First-principles data

Crystal & Space group & Case & Functional & Remark & Result \\
\hline
alpha-NaSbS2 & - & Ni_Sb & r²SCAN with HSE06 band edges & - & transition level ε(0/-1) measured from the VBM 0.30 eV; transition level ε(0/-1) measured down from the CBM 1.27 eV; transition level ε(-1/-3) measured from the VBM 1.34 eV; transition level ε(-1/-3) measured down from the CBM 0.23 eV \\
YSc3Se6 & P21/m & N_Se, atomic position 2e: 0.45, 0.25, 0.11 & HSE06 & - & transition level ε(0/-1) measured from the VBM 0.03 eV; transition level ε(0/-1) measured down from the CBM 1.14 eV \\
TiFeRhAl & F-43m & H_i & r²SCAN with HSE06 band edges & - & transition level ε(+1/0) measured from the VBM 1.29 eV; transition level ε(+1/0) measured down from the CBM 0.00 eV \\
Ag2Ta4O11 & R-3c & O_i & r²SCAN with HSE06 band edges & - & transition level ε(0/-2) measured from the VBM 1.47 eV; transition level ε(0/-2) measured down from the CBM 2.66 eV \\
ordered In0.75Ga0.25P & P-43m & Mg_Ga & DD-RSH-CAM & - & transition level ε(0/-1) measured from the VBM 0.05 eV; transition level ε(0/-1) measured down from the CBM 1.57 eV \\
AlN & - & S_N–Zr_Al center & r2SCAN & - & transition level ε(+2/+1) measured from the VBM 2.93 eV; transition level ε(+1/0) measured from the VBM 3.81 eV; transition level ε(0/-1) measured from the VBM 4.95 eV \\
SrCa5O6 & C2/m & O_i & HSE06 & - & transition level ε(0/-2) measured from the VBM 3.36 eV; transition level ε(0/-2) measured down from the CBM 1.83 eV \\
ordered Mg0.5Cd0.5SnAs2 & I-4 & V_Sn, 2d site at (0, 0.5, 0.75) & r²SCAN+rVV10 with HSE06 band edges & - & transition level ε(+2/0) measured from the VBM 0.10 eV; transition level ε(+2/0) measured down from the CBM 0.74 eV \\
Ag3Sn2Si3P6 & I-43m & Ge_P & HSE06 & - & transition level ε(0/-1) measured from the VBM 0.02 eV; transition level ε(0/-1) measured down from the CBM 0.49 eV \\
AuOF & R-3 & F_O & HSE06 & - & transition level ε(+1/0) measured from the VBM 2.00 eV; transition level ε(+1/0) measured down from the CBM 1.23 eV; transition level ε(0/-1) measured from the VBM 3.21 eV; transition level ε(0/-1) measured down from the CBM 0.02 eV \\
YBiO3 & R3c & N_O & HSE06 & further charges may be stable & transition level ε(+3/-1) measured from the VBM 1.17 eV; transition level ε(+3/-1) measured down from the CBM 3.13 eV \\
AgInSeS & I212121 & V_S & HSE06 & further charges may be stable & transition level ε(+2/0) measured from the VBM 0.44 eV; transition level ε(+2/0) measured down from the CBM 0.79 eV \\